Within r2SCAN with HSE06 band edges, La_Ca in CaCuN (P4_2/mmc) (remark: further charges may be stable) is found to have a transition level above valence band (+1/0) of 1.37 eV and a transition level below conduction band (+1/0) of 0.01 eV.